Calculated properties

r2SCAN run on GaCuMg₄ (C2/c, #15) finished: resistivity times mean free path along worst axis = 16.0 ×10⁻¹⁶ Ω m²
r2SCAN run on AlTa₄Ge (P4/mcc, #124) finished: resistivity times mean free path along worst axis = 29.8 ×10⁻¹⁶ Ω m²
r2SCAN run on Ni₂NdSb₂ (P4/nmm, #129) finished: resistivity times mean free path along worst axis = 27.0 ×10⁻¹⁶ Ω m²
r2SCAN run on CoMn₄V₃ (P4/mmm, #123) finished: resistivity times mean free path along worst axis = 19.3 ×10⁻¹⁶ Ω m², spin polarisation of current = -8 %
r2SCAN+rVV10 run on SrSnBi2 (P4/mmm) finished: resistivity times mean free path along worst axis = 13.6 ×10⁻¹⁶ Ω m²
r2SCAN+rVV10 run on SnZnBa₂N (P2₁/m, #11) finished: resistivity times mean free path along worst axis = 442 ×10⁻¹⁶ Ω m², spin polarisation of current = 4 %
r2SCAN run on Pd₄VHf₂As₄ (Pm, #6) finished: resistivity times mean free path along worst axis = 95.5 ×10⁻¹⁶ Ω m², spin polarisation of current = 5 %
r2SCAN run on AlSc₆Sb₂ (P6̄2m, #189) finished: resistivity times mean free path along worst axis = 50.7 ×10⁻¹⁶ Ω m², spin polarisation of current = -24 %
r2SCAN run on Ni₅HfSi (P4/mmm, #123) finished: resistivity times mean free path along worst axis = 31.3 ×10⁻¹⁶ Ω m²
r2SCAN run on RhCoSc₂ (P4/mmm, #123) finished: resistivity times mean free path along worst axis = 25.4 ×10⁻¹⁶ Ω m²
r2SCAN run on Pt₂Ni₃ (Pm, #6) finished: resistivity times mean free path along worst axis = 14.8 ×10⁻¹⁶ Ω m², spin polarisation of current = 46 %
r2SCAN run on In₃NiY₃Si₂ (P6̄2m, #189) finished: resistivity times mean free path along worst axis = 28.9 ×10⁻¹⁶ Ω m²
r2SCAN run on Zr₈CN₂ (C2/m, #12) finished: resistivity times mean free path along worst axis = 34.9 ×10⁻¹⁶ Ω m²
r2SCAN run on AlZn₃Pd₄La₂ (P4̄m2, #115) finished: resistivity times mean free path along worst axis = 28.2 ×10⁻¹⁶ Ω m²
r2SCAN run on Rh₅YSb₂ (Immm, #71) finished: resistivity times mean free path along worst axis = 23.2 ×10⁻¹⁶ Ω m²
r2SCAN run on Ti2IrPdCu2In2 (P-4m2) finished: resistivity times mean free path along worst axis = 17.8 ×10⁻¹⁶ Ω m²